{"compound": "Ni₂PdCu₆", "space_group": "#187", "method": "r²SCAN", "net magnetic moment μ [μB/atom]": 0.1}
{"compound": "CsLiReBr₆", "space_group": "#163", "method": "r2SCAN+rVV10", "net magnetic moment μ [μB/atom]": 0.0}
{"compound": "Ca₃Ga₄O₉", "space_group": "#35", "method": "r²SCAN", "net magnetic moment μ [μB/atom]": 0.0}
{"compound": "Fe₃Pt₂", "space_group": "#139", "method": "r²SCAN", "net magnetic moment μ [μB/atom]": 2.0}